DFT results

When Na2BaCu3P3 (P-6m2) is calculated with r2SCAN+rVV10, the unit cell volume is 176.6 Å³ and the number of formula units Z is 1.
When Cr1 O8 Th4 (P4̄) is calculated with r²SCAN, the unit-cell volume (52 atoms) is 777.9 Å³.
When Ca1 Co1 Si2 (Cmcm) is calculated with r²SCAN, the conventional cell volume is 265.4 Å³, the number of atoms in the cell is 16 and the volume per atom is 16.59 Å³.
When Mg23OsMo8O48 (P1) is calculated with HSE06, the cell volume V (80 atoms) is 836.0 Å³.